Calculated properties

crystal	symmetry	case	theory	remark	result
tetragonal La8O8SeTe3	P4/mmm	-	DFT-r2SCAN	-	electron density of states mass 1.0 m_e; effective density of conduction states at 300 K 2.7e+19 per cm³; distance to the next conduction band 0.09 eV; hole mass 0.64 m_e; hole density of states mass 4.0 m_e; effective density of valence states at 300 K 2e+20 per cm³
tetragonal AlNi2Pt	I-4m2	-	DFT-r2SCAN	-	permittivity at 633 nm (ε1) -9.3; permittivity at 633 nm (ε2) 27
monoclinic Cl3ErNY	C2/m	-	r²SCAN+rVV10	-	distance to the next valence band 0.48 eV
triclinic F8KLi2Pb	P-1	-	DFT-r2SCAN	-	field gradient Vzz (K) -1.67 ×10²¹ V/m²; field gradient's asymmetry (K) 0.88; quadrupole coupling size (K) 2.44 MHz; highest NQR line (K) 1.37 MHz; field gradient Vzz (Li) 0.167 ×10²¹ V/m²; field gradient's asymmetry (Li) 0.24
orthorhombic As3LaZn3	Pnma	antisite La on the Zn sublattice, 4c (0.05, 0.25, 0.77)	r²SCAN with HSE06 band edges	further charges may be stable	transition level above valence band (+1/0) 0.44 eV; transition level below conduction band (+1/0) 0.01 eV
monoclinic CsO8Tl5	C2/m	-	DFT-r2SCAN	-	energy above hull 35 meV/atom; cohesive energy 3.26 eV/atom; density 9.18 g/cm³; formation energy with spin-orbit coupling -0.816 eV/atom
anhydrite (calcium sulfate)	Cmcm	Ca monovacancy, growth conditions most conducive to defect formation	r²SCAN with HSE06 band edges	further charges may be stable	formation energy with Fermi level in mid gap -1.13 eV
rhombohedral BiCa2O6Sb	R3	temperature: 300 K	DFT-r2SCAN	-	median free path (heat carriers) 45 nm; median speed (heat carriers) 2.7 km/s; median lifetime (heat carriers) 12 ps
tetragonal B4Rh4Sr	P42/n	-	DFT-r2SCAN	-	field gradient Vzz (B) 1.32 ×10²¹ V/m²; field gradient's asymmetry (B) 0.67; quadrupole coupling size (B) 1.29 MHz; highest NQR line (B) 0.694 MHz
tetragonal Ca2Ge3Ir4Sb	P-4m2	-	DFT-r2SCAN	-	electrons per atom (filled shells, Sb 5s) 1.5; band centre from the Fermi level (filled shells, Sb 5s) -10.69 eV; electrons per atom (filled shells, Sb 5p) 3.3; band centre from the Fermi level (filled shells, Sb 5p) -4.67 eV
Ca2Zr7O16	R-3	at 300 K	DFT-r2SCAN	-	lattice thermal conductivity 4.7 W/(m K); isotopically pure lattice thermal conductivity 4.7 W/(m K); lattice thermal conductivity in 100 nm grains 3.5 W/(m K); lattice thermal diffusivity 1.8 mm²/s; isochoric heat capacity 2.57 MJ/(m³ K); heat capacity weighted anharmonic linewidth percent of frequency 2.8
Nb3Se4(10-10) (P63/m) on top of ZrO2(100) (Pca21)	-	-	r²SCAN+rVV10	-	shortest distance across 2.10 Å; interface dipole -0.18 eV
tetragonal AuLaZn3	I4mm	at the lattice parameters of SrAuZn3	DFT-r2SCAN	-	resistivity times mean free path, ρλ (along c) 15.45 10⁻¹⁶ Ω m²
tetragonal MgSc6Sn	P4/mmm	-	DFT-r2SCAN	-	bulk modulus 60 GPa
tetragonal CoGaSn2Te	P4/mmm	-	DFT-r2SCAN	-	reflectance (450 nm) 65 %; reflectance (550 nm) 61 %; reflectance (633 nm) 57 %; reflectance (650 nm) 57 %
rhombohedral BHf5N4	R-3m	-	DFT-r2SCAN	-	volume 12.1 Å³/atom